DFT results

Calculations on CrB2 (R-3m) with r2SCAN yield a volume of the unit cell (hexagonal axes) of 139.5 Å³ and a number of atoms in the cell of 18. With PBEsol, we obtain for orthorhombic Pt₇NiZr (Fmm2, no. 42) a volume of the unit cell (36 atoms) of 537.5 Å³. With PBE, we obtain for rhombohedral AsMn₂SbO₆ (R3m, no. 160) a volume of the unit cell (hexagonal axes, 30 atoms) of 395.9 Å³ and a volume per atom of 13.20 Å³. Calculations on monoclinic Ti₈O₁₅ (C2/m, no. 12) with r2SCAN yield a volume of the unit cell of 515.2 Å³ and a number of formula units Z of 2. Calculations on tetragonal In₂Y₂La₂O (I4/mmm, no. 139) with r2SCAN yield a volume of the unit cell (Z = 2) of 384.8 Å³. With LAK, we obtain for tetragonal TaPO₅ (P4/nmm, no. 129) a volume of the unit cell (14 atoms) of 168.1 Å³. With LDA, we obtain for monoclinic Au₁₂Pt₄₆V₅ (C2/m, no. 12) a volume of the unit cell (Z = 2) of 1872 Å³. Calculations on cubic Al₂BiLaO₆ (Fm3̄m, no. 225) with PBEsol yield a volume of the unit cell of 426.3 Å³ and a number of formula units Z of 4. Calculations on BaWN3 (C2/m) with PBEsol yield a volume of the unit cell of 331.3 Å³, a number of atoms in the cell of 20 and a volume per atom of 16.57 Å³. Calculations on orthorhombic Zr₃S₄ (Cmmm, no. 65) with r2SCAN yield a volume of the unit cell (Z = 2) of 275.7 Å³ and a volume per atom of 19.69 Å³. With r²SCAN+rVV10, we obtain for rhombohedral CmHI₂ (R3m, no. 160) a volume of the unit cell (hexagonal axes) of 330.2 Å³, a number of atoms in the cell of 12 and a volume per atom of 27.52 Å³. Calculations on D03-ordered triiron aluminide with r2SCAN yield a volume of the unit cell (Z = 4) of 193.9 Å³.